Computed values

Compound; Space group; Functional; Result
La2Ga3Ge; Fmmm; r²SCAN; "field gradient Vzz (Ge) -5.62 ×10²¹ V/m²; field gradient's asymmetry (Ge) 0.06; quadrupole coupling size (Ge) 26.6 MHz; highest NQR line (Ge) 4.43 MHz"
CaLaY2Fe; P4/mmm; r²SCAN; "field gradient Vzz (Ca) 0.28 ×10²¹ V/m²; field gradient's asymmetry (Ca) 0.95; quadrupole coupling size (Ca) 0.276 MHz; highest NQR line (Ca) 0.053 MHz; field gradient Vzz (La) -3.65 ×10²¹ V/m²; field gradient's asymmetry (La) 0.83"